formula	symmetry	system	method	remark	result
ordered YTe0.75S0.25	Cmmm	-	HSE06	-	calculated band gap in the presence of spin-orbit coupling 0.00 eV
K3WN3	Cmcm	-	r2SCAN	-	effective hole mass along the crystallographic c axis 3.0 mₑ; m_h* (∥ b) 6.1 mₑ; effective mass of holes in the a direction 9.1 mₑ
GeSi5	Imm2	ε_[001] = +2%, uniaxial	PBEsol	-	a-axis lattice constant 3.847 angstrom; unit-cell edge length b 11.53 angstrom; c 5.572 angstrom; mass per unit volume 2.863 g cm⁻³; mean distance to the closest neighbouring atom 2.364 angstrom; minimum first-shell distance around Ge 2.397 angstrom
HgCdTe2	P-4m2	electrons	r2SCAN with spin–orbit coupling	The undoped crystal's own electrons and holes change the coefficient by 10 μV/K or more up to 10¹⁸ per cm³ at 600 K and up to 10¹⁹ at 900 K, and the second set's often at heavier doping and lower temperature too. Those values hang on the gap, and on giving electrons and holes the same relaxation time. r2SCAN usually makes a gap too narrow. HSE06 gives these bands a gap of 0.45 eV	absolute Seebeck coefficient S(T = 600 K) at doping level N = 1e+18 cm⁻³ -107 uV/K; absolute Seebeck coefficient S(T = 600 K) at doping level N = 1e+19 cm⁻³ -77 uV/K
Ga4Pd7Ca3	C2/m	-	r2SCAN	-	width of the hyperbolic frequency range 0.00 eV; absorptive part ε_2 of the interband dielectric function averaged from 800 to 2500 nm 45
C28H16N4O2S2	P-1	-	HSE06	-	calculated VBM–CBM gap 0.75 eV
BaW2O9Te	Pnma	-	r2SCAN with spin–orbit coupling	-	energy separation of the spin-split valence bands 0.00 meV; linear-in-k valence-band spin-splitting parameter 0.00 eV Å; spin splitting Δ_CB 0.00 meV; SOC-induced spin-splitting parameter α (conduction band) 0.00 eV Å
ZnCuSi2O6	C2/c	-	r2SCAN	has imaginary modes	minimum phonon frequency (negative if imaginary) -36 1/cm; maximum phonon frequency 1129 1/cm; highest long-wavelength LO phonon frequency ω_LO 1129 1/cm